According to r²SCAN, ordered Sr0.5Ca0.5SnO3 in Pmc21, #26 (remark: signs depend on the cell's orientation) has a d15 of -2.2 pC/N, a d24 of -2.2 pC/N, a d31 of -0.2 pC/N, a d32 of 0.1 pC/N and a d33 of 0.0 pC/N.
According to r2SCAN+rVV10 and r2SCAN, P-phase Cu2MoS4 (remark: signs depend on the cell's orientation) has a d14 of 3.7 pC/N and a d36 of 3.7 pC/N.
According to r²SCAN, InAl2N3 in Cc, #9 (remark: signs depend on the cell's orientation) has a d11 of 1.6 pC/N, a d12 of -1.8 pC/N, a d13 of 0.1 pC/N, a d15 of 1.9 pC/N, a d24 of 1.9 pC/N and a d26 of -3.5 pC/N.
At the r2SCAN+U and HSE06 level, Zn2FeSbO6 in R3, #146 (remark: signs depend on the cell's orientation) shows a d11 of 0.0 pC/N, a d14 of -0.9 pC/N, a d15 of -2.7 pC/N, a d22 of 0.7 pC/N, a d31 of -1.8 pC/N and a d33 of 3.9 pC/N.